Calculated properties

Crystal, Space group, Case, Method, Seebeck coefficient at 600 K and an electron concentration of 10¹⁹ cm⁻³ in the constant relaxation time approximation [uV/K], Transport effective mass at an electron density of 10¹⁹ cm⁻³ and 600 K [m_0], "Electron Fermi-surface complexity factor (carrier density 10¹⁹ cm⁻³, T = 600 K)", Power factor S²σ at optimal electron doping at 600 K for a relaxation time of 10 fs [μW/(cm K²)], Maximum n-type power factor along the best axis at 600 K (τ = 10 fs) [μW/(cm K²)], n-type power factor anisotropy at 600 K (best-axis peak over worst-axis value at the same doping)
CdZnSb4, P2_12_12_1, "temperature: 600, bands: hse06, doping: 19", "Boltzmann transport at a constant relaxation time (r2SCAN's bands fitted to HSE06's, with spin-orbit coupling)", -384, 0.42, 3.6, 31.0, 46.3, 5.2